DFT results

At the r2SCAN meta-GGA level, Cu2CdSnSe3S [Cm] shows a crystallographic density D_x of 5.51 g/cc, a signed distance to the hull of all other phases (positive above) of 13 meV per atom and a cohesive energy E_c of 3.30 eV per atom.